Simulation summary

Ba5Sb2OS (#123) by HSE06 hybrid DFT => calculated band gap 1.15 eV
NaCuHf2Se5 (#63) by r2SCAN meta-GGA => calculated band gap 0.81 eV